Calculated properties

With r2SCAN, we obtain for CuGa$_{2}$Ti (space group P4/mmm, #123) a bulk modulus K of 131 GPa.
Calculations on Cd$_{4}$Mg$_{3}$S$_{2}$Se$_{5}$ (space group R3m, #160) with PET-OMat-S (machine-learned potential) (remark: without LO-TO splitting) yield an ω$_{max}$(Γ) of 311 cm⁻¹.